First-principles data

| Formula | Space group | Case | Method | Remark | Result | experiment |
|---|---|---|---|---|---|---|
| SrZn₂Sb₂ | P3̄m1 | Hᵢ center | r2SCAN+rVV10 with HSE06 band edges | - | E(1−/0) - E_VBM 0.01 eV; E_CBM - E(1−/0) 0.36 eV | - |
| Zn₃BeSe₄ | I4̄2m | Al_Be center | r2SCAN with HSE06 band edges | - | E(0/1+) - E_VBM 2.95 eV; E_CBM - E(0/1+) 0.03 eV | - |
| Bi₁₂SnO₂₀ | I23 | Al_Sn center | r2SCAN with HSE06 band edges | further charges may be stable | E(1−/1+) - E_VBM 0.59 eV; E_CBM - E(1−/1+) 2.92 eV | - |
| 4H-SiC | P63mc | B on Si's site, site 2b at 1/3 2/3 0.25 | r2SCAN with HSE06 band edges | - | E(1−/0) - E_VBM 0.15 eV; E_CBM - E(1−/0) 2.99 eV | SiC (4H, P63mc): defect level above the valence band 300 meV (for B, acceptor, shallowest site), defect level above the valence band 0.35 eV (for B, acceptor, B on Si site) |
| w-aluminium nitride | - | Mg_Al–V_Al | DFT-r2SCAN | Mg_Al–v_Al(+2) can rearrange into a lower defect; the host may rearrange around Mg_Al–v_Al(+2); Mg_Al–v_Al can rearrange into a lower defect | E(0/2+) - E_VBM -0.41 eV | - |
| Ag₂MgSiS₄ | I4̄ | Hᵢ center | DFT-HSE06 | - | E(1−/1+) - E_VBM 1.87 eV; E_CBM - E(1−/1+) 1.06 eV | - |
| GeIrSe | P21 | interstitial H | r2SCAN with HSE06 band edges | further charges may be stable | E(0/1+) - E_VBM 1.19 eV; E_CBM - E(0/1+) 0.17 eV | - |
| Sr₆Y₂Al₄O₁₅ | C2 | N_O center, Wyckoff position 2a (0, 0.5, 0) | r2SCAN with HSE06 band edges | - | E(0/1+) - E_VBM 1.53 eV; E_CBM - E(0/1+) 4.19 eV; E(1−/0) - E_VBM 2.34 eV; E_CBM - E(1−/0) 3.38 eV | - |
| barium copper sulfide fluoride (BaCuSF) | P4/nmm | Mn_Cu center | r2SCAN with HSE06 band edges | - | E(0/1+) - E_VBM 2.16 eV; E_CBM - E(0/1+) 0.61 eV; E(1−/0) - E_VBM 2.44 eV | - |
| amorphous Ta₂O₅ | - | Nᵢ center, ⟨…⟩ over sites | DFT-r2SCAN | the same calculation in HSE06 failed its lab check; a learned potential made the glass | E(3−/0) - E_VBM 2.12 eV; E(3−/1+) - E_VBM 2.00 eV | - |
| CaSc2O4 | Fd-3m | Co on Sc's site | DFT-HSE06 | - | E(1+/2+) - E_VBM 0.18 eV; E_CBM - E(1+/2+) 5.39 eV; E(0/1+) - E_VBM 1.37 eV; E_CBM - E(0/1+) 4.20 eV; E(1−/0) - E_VBM 2.20 eV; E_CBM - E(1−/0) 3.38 eV | - |
| θ-aluminium oxide | - | Mg_Al–V_Al | PBE0 | Mg_Al–v_Al can rearrange into a lower defect | E(2−/1−) - E_VBM 1.79 eV | - |
| Cu2CdSiS4 | Pmn21 | S vacancy, site 4b at 0.22 0.84 0.87 | DFT-HSE06 | - | E(0/2+) - E_VBM 0.25 eV; E_CBM - E(0/2+) 2.09 eV; E(1−/0) - E_VBM 2.01 eV; E_CBM - E(1−/0) 0.32 eV; E(2−/1−) - E_VBM 2.15 eV; E_CBM - E(2−/1−) 0.18 eV | - |
| Cd3Te2Se | Cc | Te on Cd's site, site 4a at 0.0 0.24 0.52 | DFT-HSE06 | further charges may be stable | E(1+/2+) - E_VBM 0.20 eV; E_CBM - E(1+/2+) 1.27 eV; E(0/1+) - E_VBM 0.62 eV; E_CBM - E(0/1+) 0.85 eV; E(2−/0) - E_VBM 1.47 eV; E_CBM - E(2−/0) 0.00 eV | - |
| hafnium dioxide (HfO₂) | Pca2₁ | Y_Hf–Y_Hf | DFT-HSE06 | - | E(2−/0) - E_VBM 0.81 eV; E_CBM - E(2−/0) 5.28 eV | - |
| Na₄CdU₃N₈ | R3̄m | Hᵢ center | DFT-HSE06 | - | E(0/1+) - E_VBM 0.70 eV; E_CBM - E(0/1+) 1.57 eV | - |
| hexagonal tungsten bronze-type aluminum trifluoride | - | Be_Al center, Wyckoff position 4a (0, 0, 0) | DD-RSH-CAM | further charges may be stable | E(1−/0) - E_VBM 5.85 eV; E_CBM - E(1−/0) 9.79 eV | - |
| Ba₆SrZr(BO₃)₆ | R3̄ | Ni_Zr center | DFT-HSE06 | further charges may be stable | E(4−/3−) - E_VBM 5.36 eV; E_CBM - E(4−/3−) 0.52 eV | - |
| anhydrous zinc sulfate (ZnSO₄) | Pnma | N_O center, crystallographic site 4c, frac. coords. [0.35, 0.25, 0.45] | r2SCAN with HSE06 band edges | By its imaginary polar vibration the perfect crystal would distort at 0 K, and these numbers are for the undistorted form | E(1−/0) - E_VBM 2.29 eV; E_CBM - E(1−/0) 3.95 eV | - |
| TiSnO4 | I41md | Sn vacancy | DFT-HSE06 | further charges may be stable | E(4−/1+) - E_VBM 1.36 eV; E_CBM - E(4−/1+) 2.08 eV | - |
| Cd₂ZnO₃ | Imm2 | Li_Zn center | DFT-HSE06 | - | E(1−/1+) - E_VBM 0.37 eV; E_CBM - E(1−/1+) 0.89 eV | - |
| CaAgSbTe₃ | P2₁/m | Dy_Ca center | r2SCAN+rVV10 with HSE06 band edges | 4f levels left out | E(1−/1+) - E_VBM 1.02 eV; E_CBM - E(1−/1+) 0.20 eV | - |
| Y₆SeO₁₂ | R3̄ | V_Y center | r2SCAN with HSE06 band edges | - | E(2+/3+) - E_VBM 0.76 eV; E_CBM - E(2+/3+) 3.15 eV; E(1+/2+) - E_VBM 1.10 eV; E_CBM - E(1+/2+) 2.81 eV; E(0/1+) - E_VBM 1.52 eV; E_CBM - E(0/1+) 2.40 eV | - |
| silver orthosilicate (Ag₄SiO₄) | P4₂/n | V_Si center | DFT-HSE06 | further charges may be stable | E(1+/2+) - E_VBM 0.03 eV; E_CBM - E(1+/2+) 1.82 eV; E(3−/2−) - E_VBM 1.55 eV; E_CBM - E(3−/2−) 0.30 eV | - |
| stibnite antimony(III) sulfide | Pnma | F_S center, crystallographic site 4c, frac. coords. [0.38, 0.25, 0.56] | r2SCAN+rVV10 with HSE06 band edges | further charges may be stable | E(1−/1+) - E_VBM 1.33 eV; E_CBM - E(1−/1+) 0.49 eV | - |
| δ-GeS2 | I41/acd | interstitial S | DFT-HSE06 | - | E(0/2+) - E_VBM 0.55 eV; E_CBM - E(0/2+) 2.80 eV; E(2−/0) - E_VBM 3.24 eV; E_CBM - E(2−/0) 0.12 eV | - |
| defect chalcopyrite zinc aluminum telluride | - | In_Zn center | r2SCAN+rVV10 with HSE06 band edges | further charges may be stable | E(1−/1+) - E_VBM 1.83 eV; E_CBM - E(1−/1+) 0.61 eV | - |
| ordered Hf₀.₅Zr₀.₅O₂ | Pc | W_Hf–Y_Zr, ordered alloy phase | DFT-HSE06 | some electrons of W_Hf–Y_Zr(-5) may be the host's own; some electrons of W_Hf–Y_Zr(-7) may be the host's own; W_Hf–Y_Zr(-7) may not be converged | E(7−/5−) - E_VBM 5.55 eV; E_CBM - E(7−/5−) 0.03 eV | - |
| Ag2BiSbSe4 | Imma | F on Se's site, site 8i at 0.24 0.25 0.0 | DFT-HSE06 | - | E(0/1+) - E_VBM 0.66 eV; E_CBM - E(0/1+) 0.00 eV | - |
| tetragonal strontium tin oxide | I4/mcm | F_O center, Wyckoff position 4a (0, 0, 0.25) | r2SCAN with HSE06 band edges | - | E(0/1+) - E_VBM 3.46 eV; E_CBM - E(0/1+) 0.01 eV | - |
| Ta6O13(TeO3)2 | P63/m | interstitial Ta | DFT-HSE06 | further charges may be stable | E(1−/0) - E_VBM 3.24 eV; E_CBM - E(1−/0) 1.09 eV | - |
| RbZn₂(BO₃)Cl₂ | R32 | V_Rb center | r2SCAN with HSE06 band edges | - | E(1−/0) - E_VBM 1.29 eV; E_CBM - E(1−/0) 4.32 eV | - |